| Formula | Symmetry | System | Theory | Remark | Result | experimental value |
|---|---|---|---|---|---|---|
| CsPbYO3 | P21/m, No. 11 | - | r2SCAN+rVV10 shifted to the HSE06 gap | - | refractive index at 589 nm in a direction 17° from the a axis 2.03; n(589 nm) at 22° from c 2.12; refractive index n_b at 589 nm 2.15 | - |
| TaNb2MoS8 | P-6m2, No. 187 | - | r2SCAN+D3(BJ) | - | formation energy from the elements -1.2 eV per atom | - |
| Mg2HgCdSe4 | I-42m, No. 121 | Se vacancy (VSe), growth conditions giving the lowest defect formation energy | r2SCAN+rVV10 with HSE06 band edges | further charges may be stable | defect formation energy ΔH_D,q (q = +2, E_F = E_V) 0.26 eV; defect formation energy ΔH_D,q (q = 0, E_F = E_V) 2.07 eV | - |
| CoP4O12 | P21 | - | HSE06 | - | theoretical energy gap 1.4 eV | - |
| BaSrZn2O2Se2 | P3m1, No. 156 | Li incorporated on the Sr sublattice (LiSr), growth conditions giving the lowest defect formation energy | r2SCAN with HSE06 band edges | further charges may be stable | formation energy for E_F in the middle of the band gap 1.25 eV | - |
| LaRuO4F | C2/m, No. 12 | 99Ru nuclear gamma resonance (NGR) spectrum | r2SCAN | - | Ru isomer shift relative to Ru metal 0.44 mm/s; Mössbauer quadrupole coupling of ruthenium 0.09 mm/s; main component V_zz of the EFG tensor at Ru 1.16 ×10²¹ V/m²; quadrupole asymmetry parameter for ruthenium 0.87 | - |
| Ba3Te2S | P-3m1 | - | r2SCAN+SOC | - | undoped Seebeck coefficient at 900 K -524 μV K⁻¹ | - |
| orthorhombic LiInS2 | - | r2SCAN-optimized structure | QSGW with the vertex | - | theoretical energy gap 4.1 eV | band gap = 3.6 eV |